| compound | symmetry | method | result |
|---|---|---|---|
| Ba2PdO4 | Cmmm | DFT (r2SCAN) | cell volume V 272.1 Å³; number of formula units Z 2 |
| GaSmTe2 | P21/m, monoclinic | HSE06+D3 | unit cell volume 208.2 Å³; number of formula units Z 2 |
| In6GaN7 | R3 | DFT (r2SCAN) | unit cell volume (hexagonal axes) 628.9 Å³; number of atoms in the cell 42; volume per atom 14.97 Å³ |
| Au2Ga2In | P63/mmc, hexagonal | DFT (r2SCAN) | unit cell volume (10 atoms) 201.6 Å³ |
| epsilon-FeSi-type NiSi | - | DFT (PBE) | cell volume 92.70 Å³; number of atoms in the cell 8 |
| PtS2 | P-3m1, trigonal | GFN1-xTB (tight binding) | unit cell volume (3 atoms) 48.50 Å³; volume per atom 16.17 Å³ |
| CsGaS2-mC16 | C2/c | PET-OMat-S (machine-learned potential) | conventional cell volume (Z = 4) 530.1 Å³ |
| Hf3SnO8 | P-4m2 | DFT (r2SCAN) | unit cell volume 133.1 Å³; number of atoms in the cell 12; volume per atom 11.09 Å³ |
| AlCTaZr | P63mc, hexagonal | PET-MAD-S 1.6 (machine-learned potential) | unit cell volume (Z = 2) 125.4 Å³ |
| Ba5Nb4O15 | P-3m1, trigonal | DFT (r2SCAN) | unit cell volume (Z = 1) 345.8 Å³ |
| GaMgP | P4/nmm, tetragonal | hybrid DFT (HSE06) | volume of the conventional unit cell 117.1 Å³; number of atoms in the cell 6 |
| ordered In0.5Ga0.5Te | I4/mcm, tetragonal | DFT (PBEsol) | unit cell volume (16 atoms) 449.6 Å³; volume per atom 28.10 Å³ |
| NbRb3Se2Te2 | Fmm2, orthorhombic | DFT (r2SCAN) | unit-cell volume (Z = 4) 1297 Å³; volume per atom 40.52 Å³ |
| LaNi2Zn3 | Amm2, orthorhombic | DFT (r2SCAN) | unit cell volume (Z = 2) 194.0 Å³ |
| CaEuO6Si2 | Fm-3m, cubic | DFT (r2SCAN) | unit cell volume (40 atoms) 381.6 Å³; volume per atom 9.540 Å³ |
| BaMgO2 | P3121, trigonal | DFT (r2SCAN) | cell volume 203.8 Å³; number of formula units Z 3 |
| AuCuLaSn2 | I-4m2, tetragonal | DFT (PBEsol) | unit-cell volume (10 atoms) 225.9 Å³ |
| C11H8BrN3O | P-1, triclinic | rVV10 | conventional cell volume (48 atoms) 500.3 Å³; volume per atom 10.42 Å³ |
| Al7Ta6 | R-3m, rhombohedral | DFT (r2SCAN) | conventional cell volume (hexagonal axes, 39 atoms) 626.4 Å³ |
| GaIn2P3 | P3m1, trigonal | PET-OMat-S (machine-learned potential) | unit cell volume 147.5 Å³; number of formula units Z 1 |
| Pd5Sc | F-43m, cubic | PET-OMat-S (machine-learned potential) | volume of the unit cell 401.9 Å³; number of formula units Z 4; volume per atom 16.74 Å³ |
| Co4GaLa4 | C2/m, monoclinic | DFT (r2SCAN) | volume of the unit cell (Z = 2) 398.5 Å³; volume per atom 22.14 Å³ |
| NSeTiZr | R3m, rhombohedral | DFT (PBEsol) | cell volume V (hexagonal axes) 169.6 Å³; number of atoms in the cell 12; volume per atom 14.13 Å³ |
| ordered Si2.5Ge1.5C | Cm, monoclinic | hybrid DFT (HSE06) | unit-cell volume 320.5 Å³; number of atoms in the cell 20; volume per atom 16.02 Å³ |
| Ga5InP6 | P3m1, trigonal | GFN1-xTB (tight binding) | unit cell volume (12 atoms) 274.7 Å³; volume per atom 22.89 Å³ |
| Ir2SSnTe2 | Pc, monoclinic | r2SCAN+rVV10 | cell volume 246.0 Å³; number of atoms in the cell 12; volume per atom 20.50 Å³ |
| BaO6PbTi2 | I4mm, tetragonal | DFT (PBEsol) | unit cell volume (Z = 2) 251.6 Å³; volume per atom 12.58 Å³ |
| Ba2Nb4O9Ta | P4/mmm, tetragonal | DFT (r2SCAN) | cell volume V (16 atoms) 213.9 Å³ |
| ordered Mg0.25Zn0.75O | Pm-3m, cubic | SevenNet-0 (machine-learned potential) | unit cell volume 80.52 Å³; number of atoms in the cell 8; volume per atom 10.06 Å³ |
| ordered Mg0.75Zn0.25F2 | Immm, orthorhombic | DFT (PBEsol) | conventional cell volume (24 atoms) 266.2 Å³ |
| GeSr | P21/m, monoclinic | hybrid DFT (HSE06) | volume of the unit cell 115.6 Å³; number of atoms in the cell 4 |
| AgCuSrZn | R3m, rhombohedral | DFT (PBEsol) | volume of the conventional unit cell (hexagonal axes) 261.4 Å³; number of formula units Z 3 |